{"formula": "UCoP2 (100) surface", "sg": "P4/nmm", "case": "3.6 Å film", "xc": "DFT-r2SCAN", "density of electronic states g(E) within roughly 0.2 eV on either side of the Fermi level [states/eV per atom]": 0.631, "degree of spin polarisation around EF [%]": 51.65, "largest single-site spin moment (m_max) [Bohr magnetons]": 2.220}
{"formula": "MoRu6", "sg": "C2/m", "case": "-2.4% biaxial strain in the (001) plane", "xc": "DFT-r2SCAN", "density of electronic states g(E) within roughly 0.2 eV on either side of the Fermi level [states/eV per atom]": 0.979, "E_strained − E_unstrained [meV/atom]": 29.02, "mean in-plane normal stress in the tension-positive convention [GPa]": -14.48}